Computed values

Task: estimate the r2SCAN+U result for Zr$_{2}$MnCl$_{6}$ (space group C2/m).
Answer: mass per unit volume 3.52 g/cm^3 and signed distance to the hull of all other phases (positive above) 37 meV/atom

Task: estimate the r²SCAN result for ordered AgBr$_{0.5}$Cl$_{0.5}$ (space group R$\bar{3}$m).
Answer: electron band mass 0.25 mₑ

Q: What does GGA-PBE give for CrLiNaO$_{4}$ (space group I$\bar{4}$)?
A: The cell volume per atom is 15.0 A^3/atom.

Task: estimate the r2SCAN+U result for MnCoF$_{6}$ (space group P2$_{1}$/c).
Answer: ΔE$_{f}$ -2.49 eV atom⁻¹

Q: What does GGA-PBEsol give for ScInN2 (space group P-4m2) (+2% biaxial strain in the (001) plane, other dimensions held)?
A: The mean nearest-neighbor separation is 2.135 Å, the minimum distance from In to its nearest neighbors is 2.192 Å and the maximum first-shell bond length around indium is 2.192 Å.

Task: estimate the r²SCAN result for Cd$_{7}$Sc (space group Cmcm).
Answer: cell volume per atom 21.4 A^3/atom

Task: estimate the r²SCAN result for Be$_{2}$NF (space group I$\bar{4}$2d).
Answer: cell volume per atom 8.0 A^3/atom

Q: What does GGA-PBE give for the (110) face of lanthanum monoxide (space group Fm$\bar{3}$m) (7.2 Å film)?
A: The calculated bandgap energy is 0.00 eV.
In the lab, bulk LaO (NaCl type, Fm-3m) shows a band gap of 0 eV (metallic, no gap).